Formula  Symmetry  Case  Functional  Result
BTe  R-3m  hole carriers  r2SCAN + spin-orbit coupling  peak τ-scaled power factor σS²/τ at 300 K 6.8 ×10¹⁰ W/(m K² s); peak τ-scaled power factor σS²/τ at 600 K 18 ×10¹⁰ W/(m K² s); peak τ-scaled power factor σS²/τ at 900 K 30 ×10¹⁰ W/(m K² s)
CdMgSTe  I-4m2  at 4 GPa  r2SCAN  (V − V0)/V0 -5.441 %
C3Si  Pmma  (001) plane strained biaxially by +1.5%  r2SCAN  average volume per atom 8.2 Å3/atom
Fe8Co2Ni  C2/m  -  r2SCAN  magnitude of the Ni quadrupole coupling constant 5.08 MHz; maximum nickel nuclear quadrupole resonance (NQR) frequency 2.72 MHz